Calculated properties

At the r²SCAN level, SmCoAsO (P4/nmm) shows a mean Bader basin volume (Sm) of 16.2 Å³, a mean Bader basin volume (Co) of 13.0 Å³, a mean Bader basin volume (As) of 22.2 Å³ and a mean Bader basin volume (O) of 12.7 Å³.
According to r2SCAN+D3(BJ), orthorhombic carbon dioxide (Pbcn) has an electron effective mass of 0.71 electron masses.
According to HSE06 + spin-orbit coupling, orthorhombic Ba1 P4 Te2 (Pnma) has a undoped Seebeck coefficient (900 K) of -211 μV/K.
At the r²SCAN level, tetragonal Al2 Cu2 Zr1 (P4/nmm) shows an electrons per atom (filled shells, Zr 4d) of 3.1, a band centre from the Fermi level (filled shells, Zr 4d) of -1.78 eV, an electrons per atom (filled shells, Cu 3d) of 9.7, a band centre from the Fermi level (filled shells, Cu 3d) of -3.72 eV, an electrons per atom (filled shells, Al 3p) of 2.6 and a band centre from the Fermi level (filled shells, Al 3p) of -3.08 eV.
According to r²SCAN, orthorhombic Ir1 La2 Y1 (Pnma) has a field gradient Vzz (La) of -6.05 ×10²¹ V/m², a field gradient's asymmetry (La) of 0.66, a quadrupole coupling size (La) of 30.1 MHz, a highest NQR line (La) of 6.16 MHz, a field gradient Vzz (Y) of -8.87 ×10²¹ V/m² and a field gradient's asymmetry (Y) of 0.18.
At the r²SCAN level, tetragonal Fe2 Si2 Yb1 (I4/mmm) shows an electrons per atom (filled shells, Si 3p) of 3.1 and a band centre from the Fermi level (filled shells, Si 3p) of -3.35 eV.
According to r2SCAN+rVV10, Rb2Th(SH)2S2 (C2/m) has a calculated band gap of 2.88 eV.
According to r2SCAN with HSE06 band edges, Hᵢ in monoclinic ordered CuGaSe₁.₅S₀.₅ (C2) (at the chemical potential limit most favorable to the defect) has a formation energy with Fermi level in mid gap of 1.87 eV.